Calculated properties

Y3Ga2Ge2 (C2/m) by r²SCAN → rigidity modulus 50.0 GPa, Young's modulus 124 GPa, negative ratio of transverse to axial strain 0.24, mass per unit volume 5.91 g cm⁻³, inverse volume compressibility 78.4 GPa, universal anisotropic index 1.0
Cu2SiS3 (Fdd2) by r²SCAN → rigidity modulus 38.8 GPa, Young's modulus 102 GPa, negative ratio of transverse to axial strain 0.31, mass per unit volume 3.99 g cm⁻³, inverse volume compressibility 88.2 GPa, universal anisotropic index 0.71; vs measured: Cu2SiS3 (wurtzite, P63mc): density = 3.81 g/cm³ (300 K, high-temperature allotrope)
Ni3Pd5 (P4/mmm) by r²SCAN → rigidity modulus 72.1 GPa, Young's modulus 192 GPa, negative ratio of transverse to axial strain 0.33, mass per unit volume 10.9 g cm⁻³, inverse volume compressibility 188 GPa, universal anisotropic index 1.1
Zn4OS3 (P-43m) by r²SCAN → rigidity modulus 36.6 GPa, Young's modulus 96.8 GPa, negative ratio of transverse to axial strain 0.32, mass per unit volume 4.47 g cm⁻³, inverse volume compressibility 91.1 GPa, universal anisotropic index 0.84
C₁₀H₈I₂N₂O₂Pb (#15) by r²SCAN+rVV10 → rigidity modulus 5.3 GPa, Young's modulus 14.0 GPa, negative ratio of transverse to axial strain 0.32, mass per unit volume 3.17 g cm⁻³, inverse volume compressibility 12.6 GPa, universal anisotropic index 1.7
intermetallic Sc₄NiCu₂Ag (#166) by r²SCAN → rigidity modulus 38.4 GPa, Young's modulus 102 GPa, negative ratio of transverse to axial strain 0.33, mass per unit volume 5.67 g cm⁻³, inverse volume compressibility 98.7 GPa, universal anisotropic index 0.07
intermetallic La₂Ag₃Zn (#25) by r²SCAN → rigidity modulus 19.2 GPa, Young's modulus 51.9 GPa, negative ratio of transverse to axial strain 0.35, mass per unit volume 7.62 g cm⁻³, inverse volume compressibility 52.7 GPa, universal anisotropic index 0.56
intermetallic V₆CrNi (#65) by r²SCAN → rigidity modulus 57.6 GPa, Young's modulus 158 GPa, negative ratio of transverse to axial strain 0.37, mass per unit volume 6.89 g cm⁻³, inverse volume compressibility 199 GPa, universal anisotropic index 1.2
intermetallic Ca₂RhCu₃ (#166) by r²SCAN → rigidity modulus 36 GPa, Young's modulus 96 GPa
As8 Te3 (#166) by r²SCAN+rVV10 → rigidity modulus 26.6 GPa, Young's modulus 65.5 GPa, negative ratio of transverse to axial strain 0.23, mass per unit volume 6.06 g cm⁻³, inverse volume compressibility 30.3 GPa, universal anisotropic index 3.7
As3 Sb1 Sc4 (#65) by r²SCAN → rigidity modulus 54.3 GPa, Young's modulus 134 GPa, negative ratio of transverse to axial strain 0.24, mass per unit volume 5.03 g cm⁻³, inverse volume compressibility 85.5 GPa, universal anisotropic index 0.49
intermetallic Th₃Fe₁₄Be (#189) by r²SCAN → rigidity modulus 56 GPa, Young's modulus 146 GPa